orthorhombic Sc3InGaN5 [Imm2], biaxially strained by -4.5% in the (001) plane by HSE => longest distance from Ga to its first shell of neighbours 2.158 Å, strain normal to the (001) plane 2.733 %